intermetallic TaCo4Au (F-43m), 197Au Mössbauer spectroscopy
functional: r²SCAN
ΔE_Q(Au): 0.00 mm/s

intermetallic YMgAgAu (F-43m), 197Au Mössbauer spectroscopy
functional: r²SCAN
ΔE_Q(Au): 0.00 mm/s